Computed values

According to r²SCAN, O1 Sb1 Se1 (I4/mmm, #139) (on the lattice of BiSeO) (remark: doubtful: the gap is so narrow that the bands may be crossed or inverted) has a theoretical E_gap of 0.10 eV.
According to HSE06, a configurationally random alloy of MgGe₀.₂₅Ti₀.₇₅O₃ (R-3, #148) has a theoretical E_gap of 5.25 eV.
According to r²SCAN, the (101) face of Ir1 Ni4 Sc5 (P4/mmm, #123) (9.2 Å film) has a theoretical E_gap of 0.00 eV.
At the HSE06 level, CmPN₃ (P2₁, #4) shows a theoretical E_gap of 0.31 eV.